- Tl2PbNpS4 (space group P2/m): r2SCAN+rVV10 density-of-states mass of conduction electrons 6.9 m₀, effective density of states at the conduction band edge at room temperature 4.6e+20 per cm³, E(next same-spin CB) − E(lowest CB) 0.04 eV, hole effective mass 0.39 m₀, m_h* (DOS) 0.49 m₀, N_v at room temperature 8.7e+18 per cm³
- In5P2As2Sb (space group Cm): r2SCAN atomic volume 29 Å³/atom
- BaNi2Sb2 (space group I4/mmm): r2SCAN resistivity × MFP, worst axis 18.5 ×10⁻¹⁶ Ω m²
- Mg8Au2Al (space group Imm2): r2SCAN (remark: metallic, and in good metals electrons carry most of the heat) B/G ratio 2.34, longitudinal sound velocity 4.45 km s⁻¹, shear wave velocity 2.32 km s⁻¹, average speed of sound 2.60 km s⁻¹, Debye temperature T_D 286 K, minimum lattice thermal conductivity 0.69 W m-1 K-1